Computed values

SrTaF7 (P21/m), (001) surface, ending in half a plane of F over half a plane of F and TaF2
functional: r2SCAN
specific surface energy: 0.45 J m-2

triclinic C20H20F6O4PS12 (P-1, No. 2), uniaxial strain ∥ [010]: +0.75%
functional: r²SCAN+D3(BJ)
calculated band-gap energy: 0.00 eV

tetragonal Sr-Ta-Ir-Al compound SrTaIr2Al (I-4m2, No. 119)
functional: r2SCAN
EFG Vzz (Sr): 4.49 ×10²¹ V/m²
electric field gradient asymmetry η at the strontium nucleus: 0.00
magnitude of the Sr quadrupole coupling constant: 33.1 MHz
highest ν_NQR(Sr): 5.51 MHz
EFG Vzz (Ta): 8.74 ×10²¹ V/m²
electric field gradient asymmetry η at the tantalum nucleus: 0.00

tetragonal Mn-Ni compound MnNi2 (I41/amd, No. 141)
functional: r2SCAN
colour parameter L*: 80
CIE 1976 a* coordinate: 0.00
CIELAB b*: 1
CIELAB chroma C*: 1

chalcopyrite MgGeSb2
functional: r²SCAN+rVV10
formation energy from the elements: -0.11 eV/atom

Y3Pd4Ga2 (C2/m)
functional: r2SCAN
4p orbital population per Ga atom (occupied states): 2.3
centre of gravity of the occupied Ga 4p states with respect to the Fermi energy: -2.61 eV

amorphous Ga0.9Y0.1O1.5 on monolayer WSe2
functional: r2SCAN
remark: a learned potential made the glass; this method failed its lab check
density of the insulating layer: 4.998 g cm⁻³
optical dielectric constant of the insulator: 3.418

monoclinic CuNOF4 (Cc, No. 9)
functional: a learned potential, harmonic, on a structure that the potential relaxed and DFT didn't
frequency of the softest zone-centre optic mode with a machine-learning interatomic potential (negative when imaginary): 55 cm^-1
MLIP highest zone-center phonon frequency without the non-analytical correction: 2358 cm^-1
minimum phonon frequency over cell-doubling q-points with a machine-learned interatomic potential (negative values denote imaginary frequencies): 29 cm^-1
imaginary soft-mode frequency from an ML potential (most negative value, 0 if none): 0 cm^-1
highest phonon frequency from a machine-learned interatomic potential: 2364 cm^-1
MLIP-predicted mean phonon wavenumber: 374 cm^-1

Tutton salt Cs2Zn(SO4)2·6H2O
functional: r2SCAN
first-order pressure coefficient of the electronic gap: 172 meV/GPa
calculated dE_g/d ln V: -4.64 eV
calculated direct band gap deformation potential ∂Eg,dir/∂ln V: -4.69 eV
B: 27.0 GPa

orthorhombic YAlO3(001)/cubic Ho2O3(110)
functional: r²SCAN+rVV10
W_sep: 2.20 J m-2
shortest interatomic distance across the interface: 2.15 angstrom
interfacial dipole: 2.03 eV

orthorhombic Ca-Ir-Zn compound Ca2Ir2Zn (Immm, No. 71)
functional: r2SCAN
log-log slope of magnetic moment versus volume: 2.59
B: 90.5 GPa

rhombohedral BaNb2O11P2 (R-3m, No. 166), n-type carriers
functional: r²SCAN with spin–orbit coupling
Seebeck coefficient at 900 K and a carrier concentration of 1e+18 cm⁻³: -784 μV/K
Seebeck coefficient at 900 K and a carrier concentration of 1e+19 cm⁻³: -586 μV/K
Seebeck coefficient at 900 K and a carrier concentration of 1e+20 cm⁻³: -391 μV/K
Seebeck coefficient at 900 K and a carrier concentration of 1e+21 cm⁻³: -210 μV/K

orthorhombic scandium gold carbide (ScAuC2) (Amm2, No. 38)
functional: r2SCAN
mass density: 7.996 g cm⁻³
average nearest-neighbor distance ⟨dNN⟩: 1.803 angstrom
lattice parameter a: 3.226 angstrom
lattice parameter b: 4.246 angstrom
unit cell dimension c: 8.063 angstrom
avg. NN distance at the Au site (4 neighbors): 2.335 angstrom

AgZn2InS4 (I-42m)
functional: AFQMC on cohesion (with the RPA's size correction)
E_coh (AFQMC): 3.32 eV/atom
ratio of the correlation contribution to the total cohesive energy: 41 %

cubic magnesium palladium silicide (Mg3Pd20Si6) (Fm-3m, No. 225)
functional: r2SCAN
Pd–Si nearest-neighbor distance: 2.39 angstrom
Mg–Pd nearest-neighbor distance: 2.72 angstrom

tetragonal RuIn3(101)/tetragonal AlInAs2(100) [zincblende (110)]
functional: r²SCAN+rVV10
W_sep: 1.35 J m-2
shortest interatomic distance across the interface: 2.41 angstrom
interfacial dipole: -0.507 eV

monoclinic AlCuTeSe (Cc, No. 9)
functional: r2SCAN
K0: 63 GPa

perovskite CrCaO3
functional: r²SCAN+U
root mean square displacement (RMSD) of O along the crystallographic a axis at 298 K: 0.075 angstrom
b-axis RMS displacement of O at 298 K: 0.074 angstrom
298 K rms displacement ⟨u_c²⟩^(1/2) of oxygen atoms: 0.072 angstrom

orthorhombic Ca2GeSe3 (Immm, No. 71)
functional: r²SCAN+rVV10
EFG Vzz (Ca): -0.48 ×10²¹ V/m²
electric field gradient asymmetry η at the calcium nucleus: 0.32
magnitude of the Ca quadrupole coupling constant: 0.477 MHz
highest ν_NQR(Ca): 0.101 MHz
EFG Vzz (Ge): -0.95 ×10²¹ V/m²
electric field gradient asymmetry η at the germanium nucleus: 0.70

monoclinic AsOF (Cc, No. 9)
functional: r²SCAN+rVV10
C11: 47.0 GPa
C12: 1.2 GPa
C13: 2.4 GPa
C22: 24.3 GPa
C23: 12.3 GPa
C33: 60.9 GPa

tetragonal Mn-Co-Fe compound MnCo2Fe9 (P4/mmm, No. 123)
functional: PBEsol
remark: doubtful; without LO-TO splitting
highest phonon wavenumber at q = 0 (without LO–TO splitting): 287 cm^-1

tetragonal yttrium platinum arsenide (YPt5As) (P4/mmm, No. 123)
functional: r2SCAN
C11: 254 GPa
C12: 184 GPa
C13: 142 GPa
C33: 282 GPa
C44: 52.6 GPa
C66: 89.3 GPa

orthorhombic iron ruthenium silicide (FeRuSi2) (Pmma, No. 51)
functional: r2SCAN
Bader partial charge averaged over Fe sites: -0.38 e
Bader partial charge averaged over Ru sites: -0.92 e
Bader partial charge averaged over Si sites: 0.65 e

Cr4Fe (C2/m)
functional: r2SCAN
distance between nearest chromium atoms: 2.47 angstrom
Cr–Fe nearest-neighbor distance: 2.51 angstrom